Within PBEsol, with HSE06's band energies, hexagonal InGaO3 [#194] is found to have a weighted electron mobility, the mobility times the density-of-states mass to the power 3/2 of 42 cm²/(V s) and an electron mobility along c, where the crystal is tetragonal, trigonal or hexagonal of 300 cm²/(V s).